Computed values

| crystal | space group | system | experiment | theory | remark | result |
|---|---|---|---|---|---|---|
| Ba$_3$InRu$_2$O$_9$ | #164 | - | - | r²SCAN | - | energy above hull 18 meV/atom; cohesive energy 5.25 eV/atom; states at Fermi level 0.20 per eV per atom; unenhanced Sommerfeld coefficient 7.0 mJ/(mol K²); density 7.14 g/cm³ |
| TaNb2CrN2 | P4/nmm | (100) surface, 4.6 Å film | - | PBEsol+DMFT | - | electronic heat capacity coefficient γ 10.266 mJ/(mol K²) |
| a-SiC$_{0.333}$ (2.384 g/cc) | - | - | - | r²SCAN+rVV10 | a learned potential made the glass | vibrational entropy at 300 K 1.92 k_B per atom; zero-point energy 76.6 meV/atom |
| amorphous zirconium tantalum oxide (Zr$_{0.65}$Ta$_{0.35}$O$_{2.175}$) | - | - | - | r²SCAN+rVV10 | a learned potential made the glass | vibrational entropy at 300 K 2.31 k_B per atom; zero-point energy 69.7 meV/atom |
| YMn3Ga9 | C2/m | in the unit cell of YMn3Al9 | - | PBEsol+DMFT | - | electronic heat capacity coefficient γ 46.84 mJ/(mol K²) |
| low-temperature covellite (copper(II) sulfide) (CuS) | - | - | CuS (P63/mmc): cohesive energy 670.2 kJ/mol, or 3.473 eV per atom (standard enthalpy of atomisation at 298 K); CuS (covellite, P63/mmc): density 4.68 g/cm³ (specific gravity) | r²SCAN | - | energy above hull 8 meV/atom; cohesive energy 3.71 eV/atom; states at Fermi level 0.28 per eV per atom; unenhanced Sommerfeld coefficient 1.32 mJ/(mol K²); density 4.74 g/cm³ |
| Au$_7$Ga$_3$Sn | #12 | - | - | r²SCAN | - | energy above hull 109 meV/atom; cohesive energy 3.29 eV/atom; states at Fermi level 0.30 per eV per atom; unenhanced Sommerfeld coefficient 7.7 mJ/(mol K²); density 13.35 g/cm³; formation energy with spin-orbit coupling -0.041 eV/atom |
| Cr$_3$N$_2$ | #12 | - | - | r²SCAN | - | energy above hull 265 meV/atom; cohesive energy 4.43 eV/atom; states at Fermi level 0.40 per eV per atom; unenhanced Sommerfeld coefficient 4.65 mJ/(mol K²); density 6.31 g/cm³ |
| InAl$_2$P$_2$As | #44 | - | - | r²SCAN | - | lowest optical phonon at the zone centre (negative if imaginary) 86.49 cm⁻¹; mean linear thermal expansion coefficient at 300 K 4.090 10⁻⁶/K; mean Grüneisen parameter at 300 K 0.612; heat capacity at constant pressure at 300 K 130.32 J/(mol K); entropy at 298.15 K 156.54 J/(mol K) |
| Bi2CrSe4 | C2/m | - | - | r²SCAN+rVV10 | - | energy above hull 59 meV/atom; cohesive energy 3.31 eV/atom; states at Fermi level 0.15 per eV per atom; unenhanced Sommerfeld coefficient 2.45 mJ/(mol K²); density 7.21 g/cm³; formation energy with spin-orbit coupling -0.440 eV/atom |
| Ti$_3$Ge | #223 | - | - | PET-OMAD-S (machine-learned potential) | - | lowest optical phonon at the zone centre (negative if imaginary) 129.9 cm⁻¹; mean linear thermal expansion coefficient at 300 K 10.61 10⁻⁶/K; mean Grüneisen parameter at 300 K 1.476; heat capacity at constant pressure at 300 K 95.16 J/(mol K); entropy at 298.15 K 123.20 J/(mol K) |
| ScCo$_2$Al$_2$ | #139 | - | - | PBEsol+DMFT | - | electronic heat capacity coefficient γ 7.525 mJ/(mol K²) |
| Cu5Zn2Ga | I4/mmm | - | - | r²SCAN | - | energy above hull 9 meV/atom; cohesive energy 3.26 eV/atom; states at Fermi level 0.26 per eV per atom; unenhanced Sommerfeld coefficient 4.96 mJ/(mol K²); density 8.75 g/cm³ |
| ScHfRhPt | F-43m | - | - | r²SCAN | - | energy above hull 89 meV/atom; cohesive energy 6.44 eV/atom; states at Fermi level 0.67 per eV per atom; unenhanced Sommerfeld coefficient 6.28 mJ/(mol K²); density 12.39 g/cm³; formation energy with spin-orbit coupling -1.053 eV/atom |
| NiCu(10$\bar{1}$0) surface | #194 | 8.6 Å film | - | PBEsol+DMFT | - | electronic heat capacity coefficient γ 13.552 mJ/(mol K²) |
| Ti$_2$MnRu | #225 | - | - | PBEsol+DMFT | - | electronic heat capacity coefficient γ 13.464 mJ/(mol K²) |
| ZnIn$_2$Te$_4$ (zinc indium telluride) | #82 | - | - | r²SCAN, harmonic, at constant volume | - | harmonic heat capacity at 298 K by r2SCAN 169.4 J/(mol K) |
| Zr$_2$Ni$_3$Si | #166 | - | - | r²SCAN | - | energy above hull 78 meV/atom; cohesive energy 5.61 eV/atom; states at Fermi level 0.86 per eV per atom; unenhanced Sommerfeld coefficient 12.12 mJ/(mol K²); density 7.69 g/cm³ |
| CaMgPd | Pnma | - | - | r²SCAN | - | energy above hull 0.0 meV/atom; cohesive energy 3.23 eV/atom; states at Fermi level 0.40 per eV per atom; unenhanced Sommerfeld coefficient 2.82 mJ/(mol K²); density 4.23 g/cm³ |
| Co$_9$ZnGa$_2$ | #123 | - | - | PBEsol+DMFT | - | electronic heat capacity coefficient γ 159.6 mJ/(mol K²) |
| HfTa$_3$Ga$_2$ | #42 | - | - | r²SCAN, quasi-harmonic to first order, at constant pressure, with the electrons' part, if any | - | heat capacity at constant pressure at 300 K by r2SCAN 145.2 J/(mol K) |
| Ta$_5$Cr$_4$Al | #123 | - | - | r²SCAN | - | energy above hull 123 meV/atom; cohesive energy 5.71 eV/atom; states at Fermi level 0.52 per eV per atom; unenhanced Sommerfeld coefficient 12.2 mJ/(mol K²); density 12.5 g/cm³; formation energy with spin-orbit coupling 0.018 eV/atom |
| FeIn(AsO4)2 | I-4m2 | - | - | r²SCAN+U | - | vibrational entropy (50 K) 13 J/(mol K); vibrational entropy (100 K) 56 J/(mol K); vibrational entropy (200 K) 152 J/(mol K); vibrational entropy (298 K) 233 J/(mol K); vibrational entropy (600 K) 407 J/(mol K); vibrational entropy (1000 K) 550 J/(mol K) |
| Ba2AgAl | R3m | - | - | r²SCAN+rVV10 | - | energy above hull 66 meV/atom; cohesive energy 3.03 eV/atom; states at Fermi level 0.56 per eV per atom; unenhanced Sommerfeld coefficient 5.24 mJ/(mol K²); density 4.17 g/cm³ |